With r2SCAN+U, we obtain for SrTiF6 in R-3m a volume of the conventional unit cell (hexagonal axes, 24 atoms) of 310.6 Å³.
With PBEsol, we obtain for Dy2MgS4 in Fd-3m a volume of the conventional unit cell (56 atoms) of 1348 Å³.
Calculations on Ir2RhPt in #25 with PET-OMat-S (machine-learned potential) yield a volume of the conventional unit cell of 58.57 Å³ and a number of atoms in the cell of 4.
Calculations on Pb6SnS7 in #148 with PBE yield a volume of the conventional unit cell (hexagonal axes) of 1129 Å³ and a number of formula units Z of 3.
With r2SCAN, we obtain for calcium fluoride in #225 a volume of the conventional unit cell (12 atoms) of 160.6 Å³.
Calculations on tin(II) bromide in #136 with r2SCAN+rVV10 yield a volume of the conventional unit cell of 215.2 Å³ and a number of formula units Z of 2.
With LDA, we obtain for cubic perovskite strontium lithium hydride a volume of the conventional unit cell (5 atoms) of 50.57 Å³.
With r2SCAN, we obtain for Fe2Pd3Ni in C2/m a volume of the conventional unit cell of 162.0 Å³ and a number of atoms in the cell of 12.
Calculations on WMoN2 in #164 with PET-MAD-S 1.6 (machine-learned potential) (remark: doubtful: the cells may differ in a second way, such as a distortion that only some of them made, so their differences needn't come from the stated change) yield a volume of the conventional unit cell of 39.93 Å³, a number of formula units Z of 1 and a volume per atom of 9.982 Å³.
With PET-OMAD-S (machine-learned potential), we obtain for ScIrBi in #216 a volume of the conventional unit cell (Z = 4) of 261.9 Å³ and a volume per atom of 21.82 Å³.
With PBEsol, we obtain for Rh2Cu7 in #69 a volume of the conventional unit cell of 428.4 Å³, a number of atoms in the cell of 36 and a volume per atom of 11.90 Å³.
With r2SCAN+rVV10, we obtain for GaTiTaO6 in #102 a volume of the conventional unit cell (Z = 2) of 191.0 Å³.
Calculations on LaFeO4 in #141 with r2SCAN yield a volume of the conventional unit cell of 359.3 Å³, a number of formula units Z of 4 and a volume per atom of 14.97 Å³.
With PBEsol, we obtain for CaCrS2 in P4/nmm a volume of the conventional unit cell of 161.4 Å³ and a number of atoms in the cell of 8.
Calculations on α-beryllium bromide with PBE+D3(BJ) yield a volume of the conventional unit cell (12 atoms) of 315.5 Å³ and a volume per atom of 26.29 Å³.
Calculations on Sn4PtS10 in P-3m1 with rev-vdW-DF2 yield a volume of the conventional unit cell of 330.2 Å³ and a number of atoms in the cell of 15.
With CHGNet 0.3.0 (machine-learned potential), we obtain for MgLa2Al in Fm-3m a volume of the conventional unit cell of 468.7 Å³ and a number of atoms in the cell of 16.
With r2SCAN, we obtain for Zr8O2N7 in R-3m a volume of the conventional unit cell (hexagonal axes) of 624.2 Å³, a number of formula units Z of 3 and a volume per atom of 12.24 Å³.
Calculations on RbO3Cl in R3m with r2SCAN yield a volume of the conventional unit cell (hexagonal axes) of 256.8 Å³ and a number of formula units Z of 3.
With PBEsol, we obtain for SbGaS2Te in #9 a volume of the conventional unit cell of 548.3 Å³ and a number of formula units Z of 4.
With r2SCAN, we obtain for Li2MgSi in #216 a volume of the conventional unit cell of 257.3 Å³ and a number of atoms in the cell of 16.
Calculations on L10 NiFe in P4/mmm with PET-OMat-S (machine-learned potential) yield a volume of the conventional unit cell of 22.39 Å³, a number of atoms in the cell of 2 and a volume per atom of 11.19 Å³.
With r2SCAN, we obtain for W3Mo5N8 in #187 a volume of the conventional unit cell of 161.4 Å³ and a number of formula units Z of 1.
Calculations on NiAs-type chromium antimonide with PET-OMat-S (machine-learned potential) yield a volume of the conventional unit cell of 82.05 Å³ and a number of atoms in the cell of 4.